SnZrS4 [Cm, monoclinic], 2D sheet, number of layers: 1 / rVV10 / cleavage energy Ecl 0.34 J/m^2
InGaSeTe [P3m1], sheet, 1 layer / r2SCAN+D3(BJ)-ATM / cleavage energy Ecl 0.22 J/m^2